trigonal HfSn2O6 (No. 162); PET-MAD-S 1.6+D3(BJ) (machine-learned potential); unit cell volume 108.1 Å³; number of atoms in the cell 9; volume per atom 12.01 Å³
orthorhombic NbPdP (No. 62); r2SCAN; unit cell volume (Z = 4) 177.5 Å³
tetragonal CsNa2BP2 (No. 139); rev-vdW-DF2; unit cell volume 324.0 Å³; number of formula units Z 2; volume per atom 27.00 Å³
cubic K2HfBr6 (No. 225); r²SCAN+rVV10; unit cell volume 1149 Å³; number of formula units Z 4; volume per atom 31.92 Å³